Calculated properties

Task: estimate the r²SCAN result for YMn₆Sn₆ intermetallic (P6/mmm, no. 191).
Answer: nearest neighbours (Mn–Sn) 2.79 Å and nearest neighbours (Y–Sn) 3.07 Å

Q: What does r²SCAN give for Ca₃Ta₄O₁₂F₂ (R3̄m, no. 166) (remark: has imaginary modes)?
A: The static dielectric constant is 97.9.

Q: What does r²SCAN give for CoNiCuGe₂ (cobalt nickel copper germanide) (Pmma, no. 51)?
A: The log moment slope with log volume is 8.97 and the hydrostatic bulk modulus is 156 GPa.

Q: What does r²SCAN give for Ho on an AlGaSb₂(001) substrate?
A: The interface energy is -2.29 J/m².

Task: estimate the HSE06 result for Ge₄TeSe₃ (R3m, no. 160).
Answer: theoretical band gap 0.36 eV

Q: What does r²SCAN give for Zr₂MoIr intermetallic (P4/mmm, no. 123)?
A: The mean Bader charge (Zr) is 1.41 e, the mean Bader charge (Mo) is -0.80 e and the mean Bader charge (Ir) is -2.02 e.

Task: estimate the r²SCAN result for ZnPt2Ga (I4/mmm).
Answer: density 15.14 g/cm³, mean distance to the nearest neighbour 2.691 Å, lattice constant a 4.000 Å, lattice constant c 7.200 Å and mean distance from the Zn site to its 12 nearest neighbours 2.737 Å

Task: estimate the DD-RSH-CAM result for H in an interstitial position in Al₄CO₄ (Cmc2₁, no. 36).
Answer: transition level above valence band (+1/-1) 4.66 eV and transition level below conduction band (+1/-1) 2.06 eV

Task: estimate the r²SCAN result for BaNpO₄(OH)·H₂O (P1̄, no. 2).
Answer: elastic constant (C24) -2.4 GPa, elastic constant (C25) 10.2 GPa, elastic constant (C26) 0.0 GPa, elastic constant (C34) -5.7 GPa, elastic constant (C35) -2.8 GPa and elastic constant (C36) -2.9 GPa

Q: What does PBEsol give for Cs2TlCl3 (Immm) (+1.5% biaxial strain in the (001) plane, other dimensions held)?
A: The lowest optical phonon at the zone centre (negative if imaginary) is -56.40 cm⁻¹.

Task: estimate the r2SCAN+rVV10 result for Ba2Sr5Bi3P2 (I4/mmm).
Answer: mean Bader charge (Ba) 1.32 e, mean Bader charge (Sr) 1.38 e, mean Bader charge (Bi) -1.86 e and mean Bader charge (P) -1.98 e

Task: estimate the r2SCAN with HSE06 band edges result for an Al antisite on the Te site in YAlTeO₆ (P3̄1c, no. 163) (growth conditions most conducive to defect formation) (remark: further charges may be stable).
Answer: formation energy with Fermi level in mid gap 3.65 eV

Q: What does HSE06 give for Au5GaP (P4/mmm)?
A: The formation energy is 0.09 eV per atom.

Task: estimate the r²SCAN result for BiTaSe₄ (bismuth tantalum selenide) (I4₁/a, no. 88).
Answer: lowest optical phonon at the zone centre (negative if imaginary) -31.39 cm⁻¹

Q: What does MACE-MPA-0 (machine-learned potential) give for LiMgPtBi intermetallic (F4̄3m, no. 216) (fixed LiMgPtSb cell)?
A: The shear modulus (Hill average) is 18.60 GPa, the Young's modulus (Hill average) is 52.53 GPa, the elastic constant C11 is 106.1 GPa, the elastic constant C12 is 96.07 GPa, the elastic constant C44 is 40.99 GPa and the Poisson's ratio (Hill average) is 0.412.

Task: estimate the r²SCAN result for Sc₅Si₃ (scandium silicide) (P6₃/mcm, no. 193).
Answer: elastic constant (C11) 217 GPa, elastic constant (C12) 50.8 GPa, elastic constant (C13) 36.7 GPa, elastic constant (C33) 160 GPa and elastic constant (C44) 72.4 GPa

Task: estimate the HSE06+SOC result for MgHgCd₂Se₄ (magnesium mercury cadmium selenide) (I4̄2m, no. 121).
Answer: undoped Seebeck coefficient (a, 900 K) -613 μV/K and undoped Seebeck coefficient (c, 900 K) -591 μV/K

Q: What does HSE06 give for Al(NO3)3·6H2O (C2/c)?
A: The magnetic moment is 0.00 μB per atom.

Task: estimate the r²SCAN result for BaMgAu5Si2 (P4/mmm).
Answer: mean interband ε2 from 800 to 2500 nm 24

Q: What does r2SCAN+rVV10 give for the 121Sb Mössbauer effect in SnSbSe₄ (C2/m, no. 12)?
A: The isomer shift against InSb (Sb) is -3.51 mm/s, the quadrupole coupling (Sb) is -0.75 mm/s, the field gradient Vzz (Sb) is 1.72 ×10²¹ V/m² and the field gradient's asymmetry (Sb) is 0.32.

Task: estimate the r²SCAN result for Y₃ScGa₁₂ intermetallic (P4/mmm, no. 123).
Answer: formation energy -0.53 eV per atom

Task: estimate the r²SCAN result for ScCo₂Ag intermetallic (P4/mmm, no. 123).
Answer: theoretical band gap 0.00 eV

Q: What does r2SCAN+rVV10 give for the (010) CdZn₂TeSe₂ surface (Cc, no. 9)?
A: The surface energy is 0.43 J/m².

Task: estimate the HSE06+SOC result for electrons as charge carriers in Ba₂LuSbO₆ (Fm3̄m, no. 225).
Answer: Seebeck coefficient at 600 K (doping 1e+18 per cm³) -451 μV/K, Seebeck coefficient at 600 K (doping 1e+19 per cm³) -257 μV/K and Seebeck coefficient at 600 K (doping 1e+20 per cm³) -96 μV/K